First-principles data

compound & symmetry & method & lattice thermal conductivity along the most conductive direction at room temperature (BTE, r2SCAN) [W/m·K] \\
\hline
ZnBeSe$_{2}$ (zinc beryllium selenide) & I$\bar{4}$2d & r2SCAN & 18.13 \\